Simulation summary

Calculations on tetragonal VWMo (I4mm, tetragonal) with r2SCAN meta-GGA yield a plasma frequency along the a axis of 7.0 eV and a c-axis plasma frequency of 6.6 eV.
Calculations on Cd vacancy in AgCd2GaS4 (I-42m) (in the growth that favours it most) with r²SCAN with HSE06 band edges (remark: further charges may be stable) yield a defect formation energy E^f for a mid-gap Fermi level of 1.67 eV.
With r²SCAN+rVV10, we obtain for NiSi₂(110) (Fm3̄m) deposited on MnIr(112) (P4/mmm) a W_sep of 3.73 J/m2, a shortest distance across the interface of 2.43 Å and a work function of NiSi₂ minus that of MnIr of 0.38 eV.
Calculations on SrAlPt2Sn (I-4m2) with SCAN yield a cell volume per atom of 21.0 Å^3/atom.
With r2SCAN meta-GGA, we obtain for tetragonal SrFeRuAs₂ (I4̄m2, tetragonal) an avg. Bader charge (Sr) of 1.44 e, an avg. Bader charge (Fe) of 0.53 e, an avg. Bader charge (Ru) of -0.28 e and an avg. Bader charge (As) of -0.84 e.
Calculations on Ni₃C(011̄2) (R3̄c) deposited on RuO₂(100) (P4₂/mnm) with r²SCAN+rVV10 yield a W_sep of 2.70 J/m2, a shortest distance across the interface of 1.86 Å and a work function of Ni₃C minus that of RuO₂ of -0.912 eV.
Calculations on orthorhombic La₂MgZnTe₅ (Cmc2₁, orthorhombic) with r²SCAN+rVV10 yield an energy above the convex hull of 21 meV/atom, a cohesive energy (E_coh) of 4.09 eV/atom, a mass per unit volume of 6.21 g/cc and a formation energy E_f calculated with spin–orbit coupling (SOC) of -1.366 eV/atom.
With evGW0@r²SCAN, we obtain for ScCu3Ga2O6 (P-3m1) (on the lattice of ScCu3In2O6) a calculated band-gap energy of 1.71 eV.
With Stillinger-Weber (force field), we obtain for rhombohedral ordered Cd₀.₈Hg₀.₂Se (R3m, rhombohedral) (under 4 GPa pressure) (remark: without LO-TO splitting) a highest optical phonon frequency at Γ of 273 cm^-1.
With r²SCAN with HSE06 band edges, we obtain for Brᵢ in cubic LiSr₂(CN₂)Br₃ (Fd3̄m, cubic) a (1+/0) level relative to the valence band maximum of 1.22 eV, a (1+/0) level's depth below the conduction band minimum of 4.00 eV, a (0/1−) level relative to the valence band maximum of 1.22 eV and a (0/1−) level's depth below the conduction band minimum of 4.00 eV.
With PET-MAD-S 1.6 (machine-learned potential), we obtain for CuScSe2 (P3m1) a lowest zone-center optical phonon frequency (negative if imaginary) of 78.06 cm^-1.
Calculations on tetragonal Cs₂VBr₂Cl₄ (I4/mmm, tetragonal) with r²SCAN+U+rVV10 yield a site-averaged V spin moment (incl. induced contributions) of 1 Bohr magnetons.
Calculations on cubic CaTiF₆ (Fm3̄m, cubic) (under uniaxial strain of +2% in the [110] direction) with r²SCAN+D3(BJ)-ATM yield a lowest zone-center optical phonon frequency (negative if imaginary) of -27.84 cm^-1, an average high-frequency dielectric constant of 2.052 and a long-wavelength index of refraction (isotropic average) of 1.432.
Calculations on monoclinic La₄Mg₃Rh₂ (P2/m, monoclinic) with r2SCAN meta-GGA yield a ⟨V_Bader⟩(La) of 27.8 Å^3, a ⟨V_Bader⟩(Mg) of 25.9 Å^3 and a ⟨V_Bader⟩(Rh) of 31.1 Å^3.
Calculations on monoclinic TlGeICl₂ (Cm, monoclinic) with r²SCAN+rVV10 shifted to the HSE06 gap yield a calculated absorption threshold measured from the band-gap energy of 0.02 eV, a photon energy hν at the 10 per micron onset of direct absorption of 2.08 eV and a theoretical maximum power conversion efficiency of a 0.5 μm thick solar cell from direct absorption of 32.4 %.
Calculations on electrons in the conduction band of rhombohedral BaZr(BO₃)₂ (R3̄c, rhombohedral) with r²SCAN + spin-orbit coupling yield a thermoelectric power (TEP) at 600 K with doping of 1e+18 per cubic centimetre of -651 μV/K, a thermoelectric power (TEP) at 600 K with doping of 1e+19 per cubic centimetre of -453 μV/K, a thermoelectric power (TEP) at 600 K with doping of 1e+20 per cubic centimetre of -260 μV/K and a thermoelectric power (TEP) at 600 K with doping of 1e+21 per cubic centimetre of -99 μV/K.